DFT (r2SCAN) run on Cd₃BeS₄ (space group I-42m) finished: bulk modulus B0 = 68 GPa
DFT (r2SCAN) run on Y2TaPt4Si3 (space group P-4m2) finished: bulk modulus B0 = 171 GPa
r2SCAN+rVV10 run on La₆GeSb₂ (space group Amm2) finished: bulk modulus B0 = 50 GPa
r2SCAN+rVV10 run on InPSe2S2 (space group C2) finished: bulk modulus B0 = 25 GPa
DFT (r2SCAN) run on Ag5ZnIn (space group P4/mmm) finished: bulk modulus B0 = 87 GPa
r2SCAN+rVV10 run on zincblende MgTe finished: bulk modulus B0 = 38 GPa
DFT (r2SCAN) run on LaOsSi₃ (space group I4mm) finished: bulk modulus B0 = 123 GPa
DFT (r2SCAN) run on Sr2PdCuIn4 (space group Amm2) finished: bulk modulus B0 = 48 GPa
DFT (r2SCAN) run on Ba₂Mn₂OSe₂F₂ (space group I4/mmm) finished: bulk modulus B0 = 65 GPa
r2SCAN+rVV10 run on Ge₃SiTe₆ (space group P1) finished: bulk modulus B0 = 14 GPa
DFT-PBEsol run on Rb₃P₆N₁₁ (space group P4bm) finished: bulk modulus B0 = 144 GPa
PET-MAD-S 1.6 (machine-learned potential) run on Ti5Zn2Al (space group I4/mmm) finished: bulk modulus B0 = 107 GPa
DFT (r2SCAN) run on Ni3Ti-type ZrPd₃ finished: bulk modulus B0 = 187 GPa
DFT (r2SCAN) run on Be2AlO2N (space group P-3m1) finished: bulk modulus B0 = 233 GPa
SevenNet-0 (machine-learned potential) run on Y₂OS₂ (space group Ibam) finished: bulk modulus B0 = 87 GPa
r2SCAN+rVV10 run on MgBeTe2 (space group P-4m2) finished: bulk modulus B0 = 48 GPa
DFT-PBEsol run on In₂GaAs₂Sb (space group P-3m1) finished: bulk modulus B0 = 67 GPa
DFT (r2SCAN) run on Y₂Rh₄InGe₃ (space group P-4m2) finished: bulk modulus B0 = 144 GPa
DFT (r2SCAN) run on Cu2SiSe2S (space group Cmc21) finished: bulk modulus B0 = 77 GPa
r2SCAN+U run on BaSr₇MnTi₇O₂₄ (space group R3m) finished: bulk modulus B0 = 174 GPa
DFT (r2SCAN) run on HfZrN₂ (space group R-3m) finished: bulk modulus B0 = 270 GPa
DFT (r2SCAN) run on TaNb₂W₃ (space group P4/mmm) finished: bulk modulus B0 = 247 GPa
r2SCAN+rVV10 run on C₃H₅N₉O₃ (space group P2₁) finished: bulk modulus B0 = 21 GPa
DFT (r2SCAN) run on Mg₂RhZn₃ (space group R-3m) finished: bulk modulus B0 = 101 GPa